Simulation summary

VCuIn2 (P4/mmm)
functional: DFT-PBEsol
unit cell volume: 66.00 Å³
number of atoms in the cell: 4

RuCoNiSi6 (Imm2)
functional: DFT (LDA)
unit cell volume: 237.3 Å³
number of atoms in the cell: 18